Calculated properties

With WC, we obtain for TiZr3 (space group Pmm2) (remark: doubtful) an average electron speed at the Fermi level of 2.482 10⁵ m/s.